First-principles data

Pt-Al compound PtAl3 (R-3m) | PET-OMat-S (machine-learned potential) | unit cell volume (hexagonal axes, 12 atoms): 192.0 Å³
manganese gallium carbide Mn3GaC (Pm-3m) | DFT (r2SCAN) | unit cell volume (Z = 1): 62.69 Å³
zirconium tin carbide Zr4SnC3 (P6_3/mmc) | DFT (PBEsol) | unit cell volume (16 atoms): 242.9 Å³
BiFeSc2O6 (R3) | r2SCAN+U | unit cell volume (hexagonal axes): 369.3 Å³ | number of atoms in the cell: 30
Ba-Zn-Cd compound BaZnCd6 (P4/mmm) | PET-MAD-S 1.6 (machine-learned potential) | unit cell volume (Z = 1): 204.7 Å³ | volume per atom: 25.59 Å³
hafnium molybdenum germanide HfMoGe2 (Imm2) | DFT (r2SCAN) | unit cell volume (Z = 2): 145.2 Å³
Nb-W-Al compound NbWAl6 (C2/m) | DFT (PBEsol) | unit cell volume: 244.7 Å³ | number of atoms in the cell: 16
BiNbSbSe6 (P3m1) | r2SCAN+rVV10 | unit cell volume (9 atoms): 230.8 Å³
ScAlO3 perovskite (Pnma) | r2SCAN+rVV10 | unit cell volume: 184.4 Å³ | number of formula units Z: 4
Ti-W-In compound Ti5W3In2 (Pmmm) | DFT (r2SCAN) | unit cell volume: 1033 Å³ | number of formula units Z: 6
Y-Ir-Cu-Zn compound Y4IrCuZn2 (R-3m) | DFT (r2SCAN) | unit cell volume (hexagonal axes, 24 atoms): 512.3 Å³ | volume per atom: 21.35 Å³
titanium niobium sulfide TiNb3S8 (R3m) | rVV10 | unit cell volume (hexagonal axes): 719.7 Å³ | number of atoms in the cell: 36 | volume per atom: 19.99 Å³
vanadium tungsten oxide VWO5 (I4mm) | DFT (PBEsol) | unit cell volume (Z = 2): 231.0 Å³
indium gallium aluminum arsenide In2Ga2AlAs5 (I-4m2) | DFT (r2SCAN) | unit cell volume: 499.0 Å³ | number of formula units Z: 2
ZrSnPt3Se10 (P3m1) | rVV10 | unit cell volume (15 atoms): 354.8 Å³
Ba-Ir-Ga compound BaIr2Ga5 (Immm) | SevenNet-0 (machine-learned potential) | unit cell volume: 328.6 Å³ | number of formula units Z: 2
cobalt oxide Co3O4 (Fd-3m) | DFT (PBEsol) (remark: not the ground state) | unit cell volume: 508.4 Å³ | number of atoms in the cell: 56 | volume per atom: 9.079 Å³
ordered Ta0.5Nb0.5Ge2 (F222) | DFT (r2SCAN) | unit cell volume: 390.0 Å³ | number of atoms in the cell: 24
CCoO3 (R-3c) | HSEsol | unit cell volume (hexagonal axes, Z = 6): 271.5 Å³ | volume per atom: 9.050 Å³
magnesium aluminum selenide Mg2Al2Se5 (P-3m1) | SCAN+rVV10 | unit cell volume (9 atoms): 208.5 Å³
Mo3RuSi4 (P-6m2) | PET-OMat-S (machine-learned potential) | unit cell volume (Z = 1): 115.6 Å³ | volume per atom: 14.45 Å³
Ag-In-Sn compound Ag3In2Sn2 (C2/m) | DFT (PBEsol) | unit cell volume (14 atoms): 313.6 Å³
magnesium zinc telluride Mg3ZnTe4 (P-43m) | r2SCAN+rVV10 | unit cell volume: 256.3 Å³ | number of formula units Z: 1
cesium scandium fluoride Cs3ScF6 (P4/mnc) | DFT (r2SCAN) | unit cell volume (Z = 2): 439.6 Å³
Li-Y-Au-In compound LiYAuIn (F-43m) | SCAN | unit cell volume (Z = 4): 311.3 Å³
BrCs3F2 (P-3m1) | PBEsol+D3 | unit cell volume (6 atoms): 184.1 Å³ | volume per atom: 30.68 Å³
Li2TaPO6 (R3) | DFT (PBE) | unit cell volume (hexagonal axes): 272.8 Å³ | number of formula units Z: 3
CdZnP2S6 (C2) | PBE+D3(BJ) | unit cell volume (20 atoms): 408.3 Å³
GaP (P6422) | DFT (r2SCAN) | unit cell volume: 110.2 Å³ | number of atoms in the cell: 6 | volume per atom: 18.37 Å³
Mn-Cu compound MnCu8 (I4/mmm) | DFT (r2SCAN) | unit cell volume: 212.6 Å³ | number of formula units Z: 2
iridium silicide IrSi3 (P6_3mc) | PBE+D3 | unit cell volume: 121.6 Å³ | number of atoms in the cell: 8 | volume per atom: 15.20 Å³
At2Cd (R-3m) | rVV10 | unit cell volume (hexagonal axes): 711.9 Å³ | number of atoms in the cell: 18 | volume per atom: 39.55 Å³